DFT results

Compound & System & Theory & COOH adsorption energy (r2SCAN) [eV] & HCOO adsorption energy (r2SCAN) [eV] & Adsorption energy of COOH relative to that of HCOO at the r²SCAN level [eV] \\
\hline
α-iron & (110) slab, slab: large & r2SCAN meta-GGA & -1.93 & -2.25 & 0.316 \\